Q: What does r2SCAN give for triclinic Y2W2O9 [P-1]?
A: The volume is 12.3 Å³/atom.

Q: What does HSE06 give for tetragonal Ba2TcS4 [I4/mmm]?
A: The computed Eg is 0.00 eV.

Q: What does r2SCAN give for AgCd2AlS4 [I-42m]?
A: The one-dimensional rms displacement of Ag atoms at 0 K is 0.055 Å, the one-dimensional rms displacement of Cd atoms at 0 K is 0.047 Å, the one-dimensional rms displacement of Al atoms at 0 K is 0.052 Å and the one-dimensional rms displacement of S atoms at 0 K is 0.053 Å.

Q: What does HSE06 give for triclinic C8H12O3 [P-1]?
A: The computed Eg is 6.69 eV.

Q: What does r2SCAN give for tetragonal Sr2Rh3AgSb4 [P-4m2]?
A: The bandwidth of hyperbolic dispersion is 0.00 eV and the mean imaginary part of the interband dielectric function from 800 to 2500 nm is 29.

Task: estimate the SevenNet-0 (machine-learned potential) result for tetragonal GeTiN2O [I4mm].
Answer: lowest optical phonon frequency at Γ (imaginary shown as negative) 167.2 1/cm

Q: What does r2SCAN+rVV10 with HSE06 band edges give for a nitrogen-for-sulfur substitution (N_{S}) in cinnabar (mercuric sulfide) [P3_221] (at the allowed chemical potentials that minimize its formation energy)?
A: The formation energy (EF = Eg/2) is 3.95 eV.

Q: What does Eliashberg theory (on r2SCAN's linear response, with PBEsol's spin-orbit correction) give for cubic HfTi3N4 [Pm-3m]?
A: The linear specific heat coefficient γel (r2SCAN, incl. any SOC correction) is 14.69 mJ/(mol K²), the anisotropic Eliashberg Tc (r2SCAN, with any spin-orbit correction) is 14.4 K, the total EPC strength is 0.87, the isotropic Eliashberg Tc is 13.9 K, the relative spread of the superconducting gap over the Fermi surface (r2SCAN, with any SOC correction) is 34 % and the clean-limit London penetration depth (r2SCAN, with any spin-orbit correction) is 35 nm.

Q: What does r2SCAN give for cubic Ti7TaC8 [Fm-3m]?
A: The phonon energy at 50% accumulation of the 77 K electrical resistivity is 20 meV.

Task: estimate the r2SCAN result for rhombohedral boron subphosphide (B6P) [R-3m].
Answer: one-dimensional rms displacement of B atoms at 298 K 0.057 Å and one-dimensional rms displacement of P atoms at 298 K 0.049 Å

Task: estimate the r2SCAN result for NASICON-type silver titanium phosphate.
Answer: shear modulus 58 GPa and Young's modulus 152 GPa

Q: What does r2SCAN give for tetragonal La2MgZn [P4/mmm]?
A: The average net Bader charge per La atom is 0.89 e, the average net Bader charge per Mg atom is -0.48 e and the average net Bader charge per Zn atom is -1.29 e.